Calculated properties

Formula	Symmetry	Method	Computed band gap [eV]
cubic perovskite KSnI3	Pm-3m	DFT-PBE	0.44